monoclinic O5 Ti1 U1 (space group #15) by r2SCAN -> E above hull 0.0 meV atom⁻¹, cohesive energy 6.77 eV per atom, density 6.68 g/cm^3, formation energy with SOC -3.318 eV per atom
monoclinic Al1 B2 N4 Sc1 (space group #6) by r2SCAN -> hole conductivity effective mass (directional harmonic mean) 1.318 m₀
LaPd2SnAs (space group P4/nmm) by r2SCAN -> bare Drude plasma energy 4.11 eV, lowest principal unscreened plasma frequency 2.71 eV, energy of the lowest-lying plasmon 12.35 eV, plasmonic figure of merit −ε′/ε″ at 633 nm 0.03, solar absorptance at zero transmittance 43 %, fraction of daylight transmitted by a 10-nm-thick film 31 %
rhombohedral Al2 Hf1 Sc4 (space group #166) by r2SCAN -> formation energy from the elements -0.24 eV per atom
orthorhombic B1 N1 U1 (space group #63) by r2SCAN -> main component V_zz of the EFG tensor at B -0.16 ×10²¹ V/m², quadrupole asymmetry parameter for boron 0.62, B NQCC (absolute value) 0.161 MHz, max. NQR freq. (B) 0.086 MHz, main component V_zz of the EFG tensor at N -0.93 ×10²¹ V/m², quadrupole asymmetry parameter for nitrogen 0.28
orthorhombic In1 Mg1 Sc1 Zn1 (space group #47) by r2SCAN -> bulk modulus B 66 GPa
trigonal H8 K3 Li1 Zn2 (space group #164) by r2SCAN -> average Bader volume per K atom 20.9 Å3, average Bader volume per Li atom 4.0 Å3, average Bader volume per Zn atom 16.7 Å3, average Bader volume per H atom 12.5 Å3
trigonal Ce1 O4 Th1(10-13) surface (space group #164) by r²SCAN+rVV10 -> surface formation energy 1.19 J/m²
monoclinic silver orthoarsenate (space group #15) by r²SCAN with spin–orbit coupling (remark: The undoped crystal's own electrons and holes change the coefficient by 10 μV/K or more up to 10¹⁹ per cm³ at 600 K and up to 10²⁰ at 900 K, and the second set's often at heavier doping and lower temperature too. Those values, of which some even have their sign reversed, hang on the gap, and on giving electrons and holes the same relaxation time. r2SCAN usually makes a gap too narrow. HSE06 gives these bands a gap of 1.28 eV) -> thermopower S (undoped, best-conducting direction, 300 K) -407 μV K⁻¹, thermopower S (undoped, best-conducting direction, 600 K) -250 μV K⁻¹, thermopower S (undoped, best-conducting direction, 900 K) -204 μV K⁻¹, intrinsic S at T = 300 K along the principal axis with the second-largest σ -365 μV K⁻¹, intrinsic S at T = 600 K along the principal axis with the second-largest σ -228 μV K⁻¹, intrinsic S at T = 900 K along the principal axis with the second-largest σ -192 μV K⁻¹
trigonal O9 Sn1 Sr3 Ti2 (space group #164) by HSE06+BSE -> binding energy of the first direct exciton 0.762 eV, energy of the first bright exciton 3.697 eV, refractive index at 589 nm including excitonic effects 2.232
monoclinic Cl1 Er1 H2 O2 (space group #11) by r²SCAN+rVV10 and r²SCAN -> wavenumber of the most intense infrared band 3692 cm-1, maximum IR mode intensity 849 km/mol, total infrared absorption intensity 3031 km/mol, highest LO frequency of the IR-active modes 3717 cm-1
Mg2Hg3Te5 (space group I-4m2) by PBEsol -> bulk modulus B 39 GPa
monoclinic Li1 O8 Ta3 (space group #15), Ta-on-Li antisite defect by DD-RSH-CAM -> transition level ε(+4/+3) measured from the VBM 4.69 eV, transition level ε(+4/+3) measured down from the CBM 1.39 eV, transition level ε(+3/+2) measured from the VBM 5.02 eV, transition level ε(+3/+2) measured down from the CBM 1.06 eV
trigonal C4 Nb1 Si2 W1 (space group #156) by PET-OMAD-S (machine-learned potential) (remark: without LO-TO splitting) -> highest-frequency Γ mode without LO–TO splitting 776 cm-1
C4N4O4Si (space group P21/c) by rVV10 -> V/N 13.9 Å³/atom
hexagonal Cs1 Lu1 S2 (space group #194) by LDA+U+SOC -> computed bandgap 1.75 eV
orthorhombic As3 In5 P2 (space group #44) by r²SCAN+rVV10 -> bulk modulus B 64 GPa
orthorhombic Mg1 O5 Sn2 (space group #63), Sn vacancy by r²SCAN with HSE06 band edges (remark: further charges may be stable) -> transition level ε(-2/-3) measured from the VBM 2.73 eV, transition level ε(-2/-3) measured down from the CBM 0.87 eV
cubic LaB6(111) on trigonal CaMg2As2(0001) by r²SCAN+rVV10 (remark: this method failed a lab check: work of separation) -> ideal work of separation 0.80 J/m²
CoInGa2 (space group Cmcm) by r2SCAN -> real part of the relative permittivity at 633 nm 13, optical dielectric constant (imaginary part, 633 nm) 29
tetragonal germanium oxide, F atom occupying an O lattice site neighboring the Ge vacancy by r2SCAN (remark: F_O–v_Ge can rearrange into a lower defect) -> metastable transition level ε(-1/-2) measured from the VBM 0.58 eV
monoclinic Sn1 Te4 Y4 (space group #12), absolute temperature 300 K by r²SCAN+rVV10 -> frequency below which phonons contribute 50% of κ_L in 100 nm grains 54 cm-1, frequency below which phonons contribute 90% of κ_L in 100 nm grains 123 cm-1
triclinic C7H6FN3O4S2 (space group #1), (001) plane strained biaxially by +1.2% by r²SCAN+D3(BJ) (remark: doubtful) -> hole conductivity effective mass (directional harmonic mean) 6.503 m₀
monoclinic Ca1 O8 P2 V2 (space group #15) by r²SCAN+U -> main component V_zz of the EFG tensor at Ca 1.89 ×10²¹ V/m², quadrupole asymmetry parameter for calcium 0.74, Ca NQCC (absolute value) 1.86 MHz, max. NQR freq. (Ca) 0.376 MHz